Task: estimate the r2SCAN+rVV10 result for NiScInTe3 (#63).
Answer: cell volume (24 atoms) 618.7 Å³

Task: estimate the PET-OMat-S+D3(BJ) (machine-learned potential) result for Li4Cl3Br (#12).
Answer: volume of the unit cell (16 atoms) 268.9 Å³

Task: estimate the DFT-PBEsol result for PbGe2Si5 (Pmm2).
Answer: volume of the unit cell 181.5 Å³, number of atoms in the cell 8 and volume per atom 22.69 Å³

Q: What does DFT-PBEsol give for HfWNiSi3 (#6)?
A: The unit cell volume is 86.90 Å³, the number of formula units Z is 1 and the volume per atom is 14.48 Å³.

Task: estimate the r2SCAN+D4 result for Na3SeO4H (#215).
Answer: volume of the conventional unit cell (9 atoms) 126.7 Å³

Task: estimate the MACE-MPA-0 (machine-learned potential) result for Mn3GeN2 (#194).
Answer: unit cell volume 125.9 Å³ and number of formula units Z 2

Q: What does r2SCAN+rVV10 give for Ba3SbTe (#156)?
A: The volume of the unit cell is 251.6 Å³ and the number of atoms in the cell is 5.

Task: estimate the DFT (r2SCAN) result for MnAu3Zn4 (#139).
Answer: unit cell volume (16 atoms) 246.2 Å³ and volume per atom 15.39 Å³

Q: What does PET-OMAD-S+D3(BJ) (machine-learned potential) give for Mo2SSe2Te (#8)?
A: The unit cell volume (24 atoms) is 457.4 Å³.

Task: estimate the DFT-PBEsol result for Mg2ScZrAu2Cu2 (#115).
Answer: conventional cell volume (8 atoms) 136.2 Å³ and volume per atom 17.03 Å³

Task: estimate the DFT (LDA) result for BiO2 (dibismuth tetroxide) (#15).
Answer: unit cell volume 334.0 Å³, number of atoms in the cell 24 and volume per atom 13.92 Å³

Q: What does DFT (r2SCAN) give for Cd2SnPbBi4 (I-4)?
A: The unit cell volume (Z = 2) is 624.9 Å³.

Task: estimate the DFT (r2SCAN) result for Nb2Au (#139).
Answer: cell volume 107.6 Å³ and number of formula units Z 2

Q: What does DFT-PBEsol give for Ga5P2As3 (#160)?
A: The volume of the unit cell (hexagonal axes, 30 atoms) is 648.2 Å³.

Q: What does r2SCAN+D4 give for Mg3ZnSe2Te2 (#25)?
A: The unit cell volume is 227.6 Å³ and the number of formula units Z is 1.

Q: What does r2SCAN+rVV10 give for HfTe4 (#124)?
A: The unit cell volume is 313.0 Å³ and the number of formula units Z is 2.